Formula & Space group & Theory & Absorption cross section per unit volume of a small sphere in water from 400 to 700 nm [μm²/μm³] & Absorption cross section per unit volume of a small sphere in water from 700 to 1350 nm [μm²/μm³] \\
\hline
YCoSi & P4/nmm & r2SCAN & 19 & 7.1 \\
orthorhombic mercury tin iodide (Hg2SnI2) & Cmmm, #65 & r2SCAN+rVV10 & 20 & 2.4 \\
orthorhombic Y2Ni3 intermetallic & Cmce, #64 & r2SCAN & 16 & 4.4 \\
tetragonal europium nickel aluminum silicide (EuNiAl4Si2) & P4/mmm, #123 & r2SCAN & 9.9 & 4.8 \\
Na2TlIn6 & R-3m & r2SCAN & 12 & 2.1 \\
Pd8Ga2B & C2/m & r2SCAN & 20 & 5.4 \\
monoclinic magnesium iridium germanide (Mg8IrGe2) & C2/m, #12 & r2SCAN & 10 & 3.3 \\
orthorhombic scandium palladium silicide (Sc2Pd3Si5) & Ibam, #72 & r2SCAN & 14 & 5.1 \\
orthorhombic MgAg2Ga5 intermetallic & Pbam, #55 & r2SCAN & 6.9 & 1.8 \\
cubic V6CoAu intermetallic & Pm-3, #200 & r2SCAN & 11 & 2.7 \\
tetragonal magnesium zinc chromium oxide (Mg6ZnCrO8) & P4/mmm, #123 & r2SCAN+U & 0.90 & 13 \\
hexagonal CaNi2Rh3 intermetallic & P6/mmm, #191 & r2SCAN & 12 & 3.1 \\